Calculated properties

At the r2SCAN+rVV10 with HSE06 band edges level, the P-3m1 MgBr2(0001)/Cmc21 Ag2GeS3(010) interface shows a valence offset (film less substrate) of -1.92 eV and a conduction offset (film less substrate) of 1.92 eV. At the r2SCAN level, GdCuZn2 (space group Cmcm) shows a site moments (Gd) of 7.13 μB. According to PET-OMat-S (machine-learned potential), Ru4W3Ta2 (space group P-3m1) has a shear modulus (Hill average) of 71.82 GPa, a Young's modulus (Hill average) of 195.9 GPa, an elastic constant C11 of 374.5 GPa, an elastic constant C12 of 215.8 GPa, an elastic constant C13 of 161.0 GPa and an elastic constant C33 of 347.7 GPa. According to r2SCAN, Zn5Ca (space group P6/mmm) has an electron phonon coupling lambda of 0.44, a three lowest branches share of lambda of 31 %, a superconducting temperature of 0.45 K, a superconducting temperature anisotropic of 0.49 K, a superconducting temperature by McMillan's formula of 0.51 K and a superconducting temperature by Allen and Dynes formula of 0.52 K. At the r2SCAN level, Ni6LiSi4 (space group P-6m2) shows a bulk modulus of 172 GPa. According to MACE-MPA-0 (machine-learned potential), CoPd3 (space group P63/mmc) (-0.75% biaxial strain in the (0001) plane) has a volume of 14.4 Å³ per atom. According to r2SCAN, ScFrPo2 (space group P63/mmc) has a r2SCAN gap without the coupling of 0.96 eV. According to r2SCAN, Sc4Rh7Ge6 (space group Im-3m) has a mean Bader basin volume (Sc) of 10.4 Å³, a mean Bader basin volume (Rh) of 18.1 Å³ and a mean Bader basin volume (Ge) of 16.6 Å³. At the r2SCAN level, AlCu7La2 (space group P-4m2) shows a resistivity times mean free path along worst axis of 28.0 ×10⁻¹⁶ Ω m². At the r2SCAN level, AgPd6Ti (space group P4/mmm) shows a width of hyperbolic range of 0.00 eV and a mean interband ε2 from 800 to 2500 nm of 29. At the r2SCAN level, Al2CaSiO6 (space group Cc) shows a mean phonon frequency (Ca) of 230 cm-1, a mean phonon frequency (Al) of 447 cm-1, a mean phonon frequency (Si) of 589 cm-1 and a mean phonon frequency (O) of 512 cm-1. At the r2SCAN+rVV10 level, amorphous C51H49 (ρ = 2.213 g/cm³) (remark: a learned potential made the glass; the glass is under strong stress; this method failed its lab check; its conductivities tend to be low) shows a Allen-Feldman thermal conductivity (100 K) of 0.395 W/(m K), a Allen-Feldman thermal conductivity (150 K) of 0.671 W/(m K), a Allen-Feldman thermal conductivity (200 K) of 0.913 W/(m K), a Allen-Feldman thermal conductivity (250 K) of 1.12 W/(m K), a Allen-Feldman thermal conductivity (400 K) of 1.57 W/(m K) and a Allen-Feldman thermal conductivity (500 K) of 1.77 W/(m K). At the RPA@r2SCAN level, TiGe2O6 (space group P-31m) shows a formation energy of -2.25 eV per atom. At the r2SCAN level, Ta6NbRu5 (space group Immm) shows an elastic constant (C11) of 384 GPa, an elastic constant (C12) of 205 GPa, an elastic constant (C13) of 203 GPa, an elastic constant (C22) of 325 GPa, an elastic constant (C23) of 203 GPa and an elastic constant (C33) of 384 GPa. According to r2SCAN, Ga2PtSrGe (space group Imm2) has an interband ε2 (0.5 eV) of 28, an interband ε2 (0.75 eV) of 24, an interband ε2 (1 eV) of 23, an interband ε2 (1.25 eV) of 21, an interband ε2 (1.5 eV) of 17 and an interband ε2 (2 eV) of 22. At the r2SCAN level, Ru4Bi3YO14 (space group R-3m) shows an elastic constant (C11) of 306 GPa, an elastic constant (C12) of 138 GPa, an elastic constant (C13) of 127 GPa, an elastic constant (C33) of 328 GPa, an elastic constant (C44) of 91.5 GPa and an elastic constant (C14) of 3.6 GPa. At the r2SCAN level, NbTa2 (space group P-3m1) shows a bulk modulus of 194 GPa. According to r2SCAN shifted to the HSE06 gap, Ag2RbCs3F9 (space group P-3m1) has a calculated onset above band gap of 0.05 eV, an onset of direct absorption at 10 per μm of 1.13 eV and an efficiency of an ideal solar cell 0.5 μm thick by direct absorption of 28.9 %. According to r2SCAN with HSE06 band edges, a Mg(Cu) center in SnBeCu2Se4 (space group I-4) (site 2a at 0 0 0) has a transition level above valence band (+1/0) of 1.19 eV and a transition level below conduction band (+1/0) of 0.01 eV. According to r2SCAN, CeScSi (space group I4/mmm) has a bulk modulus of 62 GPa. According to r2SCAN+rVV10, PrK2Cl5 (space group Pnma) has a shear modulus of 13.6 GPa, a Young's modulus of 34.3 GPa, a Poisson ratio of 0.26, a density of 3.03 g/cm³, a hydrostatic bulk modulus of 22.8 GPa and a universal anisotropy index of 0.41. At the r2SCAN+U level, Mn2CrTi3(PO4)6 (space group R3) shows an elastic constant (C15) of 0.8 GPa. According to r2SCAN+rVV10, C3H6F3O3SSe2 (space group P-1) has a formation energy of -0.75 eV per atom. According to r2SCAN, Ag4PtSc5 (space group P4/mmm) has a colour CIELAB (L*) of 67, a colour CIELAB (a*) of 10, a colour CIELAB (b*) of 5 and a colour CIELAB (C*) of 11.